Simulation summary

B3 titanium monocarbide
functional: r2SCAN
conventional cell volume: 105.4 Å³
number of formula units Z: 4
volume per atom: 13.17 Å³